Crystal & Symmetry & Theory & Result \\
\hline
rhombohedral PdCaF6 & R-3m & r2SCAN shifted to the HSE06 gap & static refractive index n(0) 1.77; clamped-ion dielectric permittivity ε(∞) 3.14; refractive index at 589 nm 1.81; static electronic birefringence 0.134; double refraction for 589 nm light 0.147; Abbe number 27 \\
orthorhombic AuBiO3 & Pnma & r2SCAN+rVV10 shifted to the HSE06 gap & static refractive index n(0) 2.57; clamped-ion dielectric permittivity ε(∞) 6.59; refractive index at 589 nm 2.83; static electronic birefringence 0.353; double refraction for 589 nm light 0.528; threshold energy for direct absorption of 1 per micrometer 2.16 eV \\
La3In2Ga3O12 & Ia-3d & r2SCAN shifted to the HSE06 gap & static refractive index n(0) 1.92; clamped-ion dielectric permittivity ε(∞) 3.70; refractive index at 589 nm 1.96; Abbe number 40; threshold energy for direct absorption of 1 per micrometer 4.68 eV; calculated offset of the absorption onset above the band gap 0.13 eV \\
rhombohedral Ti3ZnNa2O8 & R3m & r2SCAN shifted to the HSE06 gap & static refractive index n(0) 2.01; clamped-ion dielectric permittivity ε(∞) 4.05; refractive index at 589 nm 2.07; static electronic birefringence 0.236; double refraction for 589 nm light 0.265; Abbe number 23 \\
rhombohedral BiRbO3 & R-3 & r2SCAN shifted to the HSE06 gap & static refractive index n(0) 1.95; clamped-ion dielectric permittivity ε(∞) 3.82; refractive index at 589 nm 2.06; static electronic birefringence 0.064; double refraction for 589 nm light 0.094; threshold energy for direct absorption of 1 per micrometer 2.89 eV \\
triclinic C18H13AuFP & P-1 & r2SCAN+rVV10 shifted to the HSE06 gap & static refractive index n(0) 1.91; clamped-ion dielectric permittivity ε(∞) 3.64; refractive index at 589 nm 1.98; static electronic birefringence 0.092; double refraction for 589 nm light 0.116; Abbe number 18 \\
TlCaErBr6 & P-31c & r2SCAN+rVV10 shifted to the HSE06 gap & static refractive index n(0) 1.86; clamped-ion dielectric permittivity ε(∞) 3.48; refractive index at 589 nm 1.91; static electronic birefringence 0.007; double refraction for 589 nm light 0.006; Abbe number 25 \\
orthorhombic HfBa2S4 & Pnma & r2SCAN+rVV10 shifted to the HSE06 gap & static refractive index n(0) 2.24; clamped-ion dielectric permittivity ε(∞) 5.00; refractive index at 589 nm 2.34; static electronic birefringence 0.077; double refraction for 589 nm light 0.089; Abbe number 15 \\